Calculated properties

formula & symmetry & functional & remark & result \\
\hline
Co3Ni2Pt4 & C2/m, no. 12 & DFT (r2SCAN) & - & unit cell volume 235.1 Å³; number of formula units Z 2; volume per atom 13.06 Å³ \\
ordered Sr0.5Ca0.5O & P-4m2, no. 115 & MACE-MPA-0 (machine-learned potential) & - & unit cell volume 81.96 Å³; number of atoms in the cell 4; volume per atom 20.49 Å³ \\
AlPTe2Se2 & P1, no. 1 & DFT-PBEsol & - & unit cell volume 169.7 Å³; number of atoms in the cell 6; volume per atom 28.28 Å³ \\
HfNb2TiO8 & P2/m, no. 10 & DFT (r2SCAN) & - & unit cell volume 140.5 Å³; number of formula units Z 1 \\
NaEuIr4P4 & P4/mmm, no. 123 & DFT (r2SCAN) & - & unit cell volume 169.5 Å³; number of formula units Z 1 \\
Na2NiCuAs2 & P-6m2 & DFT-PBEsol & - & unit cell volume (Z = 1) 117.1 Å³ \\
SrAgAl5Ga & P4mm, no. 99 & PET-OMAD-S (machine-learned potential) & - & unit cell volume (Z = 1) 160.2 Å³ \\
La2CoTiO6 & Fm-3m & MACE-MPA-0 (machine-learned potential) & not the ground state & unit cell volume (Z = 4) 493.7 Å³ \\
ordered CdSe0.5Te0.5 & Pmn2_1, no. 31 & bond-order (force field) & - & unit cell volume 244.5 Å³; number of atoms in the cell 8; volume per atom 30.56 Å³ \\
Ti3Te5Se & P31m & r2SCAN+D3(BJ) & - & unit cell volume (9 atoms) 236.3 Å³ \\
TlCuTiF7 & P-1, no. 2 & r2SCAN+U & - & unit cell volume (20 atoms) 279.8 Å³ \\
LaNiPtGa & R3m & hybrid DFT (HSE06) & - & unit cell volume (hexagonal axes, Z = 3) 236.6 Å³ \\
Sn3ZnO4 & Pmm2 & PBE+D3(BJ) & - & unit cell volume (8 atoms) 139.0 Å³ \\
FeSO4 & Pnma & B3LYP & - & unit cell volume 297.6 Å³; number of formula units Z 4; volume per atom 12.40 Å³ \\
ThSi2 & P6/mmm, no. 191 & vdW-DF3-opt2 & - & unit cell volume 60.90 Å³; number of atoms in the cell 3 \\
K2ZnMnF6 & Fm-3m, no. 225 & DFT (r2SCAN) & - & unit cell volume (40 atoms) 556.4 Å³ \\
In3Au3GaSb & R3m, no. 160 & DFT-PBE & - & unit cell volume (hexagonal axes, 24 atoms) 573.2 Å³; volume per atom 23.88 Å³ \\
Tl2Mg(CO3)2 & R-3m, no. 166 & r2SCAN+rVV10 & - & unit cell volume (hexagonal axes) 444.5 Å³; number of atoms in the cell 33; volume per atom 13.47 Å³ \\
Bi2Sb2C3H6Te5Cl2 & P1, no. 1 & DFT (r2SCAN) & - & unit cell volume (Z = 2) 944.8 Å³; volume per atom 23.62 Å³ \\
bcc Ta & - & DFT-PBEsol & - & unit cell volume 35.26 Å³; number of atoms in the cell 2; volume per atom 17.63 Å³ \\
MgAg2Zn & Fm-3m & DFT (r2SCAN) & - & unit cell volume 264.8 Å³; number of formula units Z 4 \\
Ti5Al & Cmmm, no. 65 & r2SCAN+D3(BJ) & - & unit cell volume 197.7 Å³; number of atoms in the cell 12; volume per atom 16.47 Å³ \\
HfNiRh2 & P4/mmm, no. 123 & DFT (r2SCAN) & - & unit cell volume (4 atoms) 57.36 Å³; volume per atom 14.34 Å³ \\
Ti4P5 & I4/m, no. 87 & PET-OMat-S (machine-learned potential) & - & unit cell volume 297.5 Å³; number of atoms in the cell 18; volume per atom 16.53 Å³ \\